DFT results

1. L21 MgNi2Sb, (331) slab, non-spin-polarized: r2SCAN+rVV10 (remark: perhaps lowered by a distortion) surface energy 1.11 J/m2
2. titanium tin telluride TiSnTe4 in P3m1, No. 156, (0001)-plane biaxial strain: +0.75%: r2SCAN+rVV10 lowest optical phonon at the zone centre (negative if imaginary) 17.38 cm⁻¹
3. LaPt2Zn4 in P42/mnm: r²SCAN mean Bader charge (La) 1.63 e, mean Bader charge (Pt) -1.35 e, mean Bader charge (Zn) 0.27 e
4. lithium samarium osmium oxide LiSm2OsO6 in P21/c, No. 14: r²SCAN elastic constant (C11) 209 GPa, elastic constant (C12) 95.7 GPa, elastic constant (C13) 87.5 GPa, elastic constant (C22) 187 GPa, elastic constant (C23) 108 GPa, elastic constant (C33) 210 GPa
5. potassium sodium scandium bromide KNa2ScBr6 in R3, No. 146: r2SCAN+rVV10 mean Bader charge (K) 0.84 e, mean Bader charge (Na) 0.88 e, mean Bader charge (Sc) 1.95 e, mean Bader charge (Br) -0.76 e
6. Ti4Co3 in R-3: r²SCAN elastic constant (C11) 238 GPa, elastic constant (C12) 88.9 GPa, elastic constant (C13) 82.8 GPa, elastic constant (C33) 236 GPa, elastic constant (C44) 72.3 GPa, elastic constant (C14) -1.7 GPa
7. barium niobium oxide BaNb3O8 in P21/m, No. 11: PBEsol+DMFT largest lasting moment of a d shell in the paramagnet 0.448 μB, largest instantaneous moment of a d shell 1.443 μB
8. magnesium silver antimonide in I-4c2, No. 120, Ag(Mg) defect, at the defect's most favorable μ limit: r2SCAN with HSE06 band edges formation energy with Fermi level in mid gap 0.21 eV
9. Zr5Ru4Ag intermetallic in P4/mmm, No. 123: r²SCAN elastic constant (C11) 307 GPa, elastic constant (C12) 101 GPa, elastic constant (C13) 114 GPa, elastic constant (C33) 241 GPa, elastic constant (C44) 61.7 GPa, elastic constant (C66) 55.1 GPa
10. hafnium palladium antimonide Hf3Pd4Sb4 in I-42m, No. 121: r²SCAN shear modulus 46.4 GPa, Young's modulus 123 GPa, Poisson ratio 0.32, density 9.66 g/cm³, hydrostatic bulk modulus 115 GPa, universal anisotropy index 0.25
11. BaPt4Sn12 intermetallic in Im-3, No. 204: r²SCAN mean Bader charge (Ba) 1.24 e, mean Bader charge (Pt) -1.23 e, mean Bader charge (Sn) 0.31 e
12. dysprosium silver selenide DyAgSe2 in I41md, No. 109: HSE (remark: 4f levels left out) theoretical least direct gap 2.52 eV
13. lutetium tungsten oxide Lu2WO6 in P212121, No. 19: r²SCAN electrons per atom (filled shells, Lu 5d) 1.1, band centre from the valence band top (filled shells, Lu 5d) -2.87 eV, electrons per atom (filled shells, Lu 4f) 14, band centre from the valence band top (filled shells, Lu 4f) -1.67 eV, electrons per atom (filled shells, W 5d) 3.0, band centre from the valence band top (filled shells, W 5d) -4.33 eV
14. tantalum niobium tungsten sulfide Ta2NbWS8 in Imm2, No. 44: rev-vdW-DF2 volume 18.8 Å³/atom
15. omega-phase FeCu2Al7: r²SCAN states at the Fermi level 0.24 per eV per atom
16. francium cadmium chloride Fr3Cd2Cl7 in I4/mmm, No. 139: r2SCAN+rVV10 shifted to the HSE06 gap refractive index at long wavelengths 1.76, electronic permittivity 3.11, refractive index at 589 nm 1.80, birefringence at long wavelengths 0.006, birefringence at 589 nm 0.006, Abbe number 36
17. AgAsO3 in C2/m: r²SCAN electron Frohlich coupling 1.22, electron polaron binding 66 meV, electron polaron mass 0.36 m_e, hole Frohlich coupling 3.02, hole polaron binding 177 meV, mean longitudinal polar phonon 54 meV
18. Y3Cu3Sb4 in I-43d, holes: HSE06+SOC Seebeck coefficient at 900 K (doping 1e+18 per cm³) -89 μV/K, Seebeck coefficient at 900 K (doping 1e+19 per cm³) 238 μV/K, Seebeck coefficient at 900 K (doping 1e+20 per cm³) 284 μV/K, Seebeck coefficient at 900 K (doping 1e+21 per cm³) 112 μV/K
19. La3Ga4 intermetallic in Immm, No. 71, (112) slab: the study of adsorption in HSE06 (starting from r2SCAN's structures) adsorption energy of O by HSE06 -1.953 eV
20. manganese zinc nitride Mn7ZnN2 in P4/mmm, No. 123, (101) slab, outermost layer half a plane of MnZn, subsurface Mn2N: r²SCAN surface energy 1.78 J/m2
21. Ca3Ga2 intermetallic in C2/c, No. 15: r²SCAN colour CIELAB (L*) 81, colour CIELAB (a*) 1, colour CIELAB (b*) 5, colour CIELAB (C*) 5
22. platinum nickel boride PtNiB2 in Pmn21, No. 31: PET-OMat-S (machine-learned potential) (remark: without LO-TO splitting) highest zone-center phonon 686 cm-1
23. Si2N2O in Cmc21, B on Si's site next to B on Si's site: HSE (remark: the host may rearrange around B_Si–B_Si(0)) binding energy (positive if they attract) (between neutral defects) 1.26 eV
24. BeSeO3·H2O in P212121, No. 19, V(O) defect, on the 4a site, fractional coordinates 0.23, 0.42, 0.14: r2SCAN with HSE06 band edges (remark: further charges may be stable) zero phonon line (electron capture at charge +2) 3.51 eV, relaxation energy (electron capture at charge +2) 1.70 eV, mean phonon energy (electron capture at charge +2) 61 meV, lower bound on the Huang Rhys factor (electron capture at charge +2) 27.6, classical barrier to nonradiative capture (electron capture at charge +2) 0.48 eV, emission peak if radiative (electron capture at charge +2) 1.81 eV
25. U2SO3Cl4 in R3m, No. 160: r2SCAN+D3(BJ) density 5.331 g/cm³, mean distance to the nearest neighbour 2.260 Å, lattice constant a 4.959 Å, lattice constant c 30.62 Å, mean distance from O to its nearest neighbour 1.746 Å, mean distance from S to its nearest neighbour 2.261 Å
26. hafnium tin oxide HfSnO4 in Cmmm, No. 65, (110) slab, outermost layer O, subsurface Hf, from the bulk band edges: r²SCAN surface electron affinity 5.09 eV
27. RhPt2Zn3 intermetallic in P4/mmm, No. 123, (110) slab, 10.7-Å-thick slab: r2SCAN+SOC surface energy 1.63 J/m2
28. lithium niobium oxide Li8Nb2O9 in P-1, No. 2: r²SCAN elastic constant (C44) 87.8 GPa, elastic constant (C55) 48.7 GPa, elastic constant (C66) 73.9 GPa, elastic constant (C14) 8.4 GPa, elastic constant (C15) 4.3 GPa, elastic constant (C16) 0.6 GPa
29. Pd7Ag6 intermetallic in R-3m, No. 166: r²SCAN lattice constant a 5.226 Å, lattice constant c 27.46 Å, density 10.68 g/cm³, mean distance to the nearest neighbour 2.691 Å, shortest distance between two atoms 2.592 Å
30. F-43m NbFeSb(100)/I4mm Pb2ZrTiO6(110) [perovskite (100)]: r2SCAN+rVV10 work of separation 1.79 J/m², shortest distance across 1.97 Å, interface dipole 0.758 eV
31. TiV2Cr intermetallic in Fm-3m, No. 225: MACE-MPA-0 (machine-learned potential) volume 13.6 Å³/atom
32. cesium potassium thallium chloride CsK2TlCl4 in P2/m, No. 10: HSE electron effective mass 0.69 m_e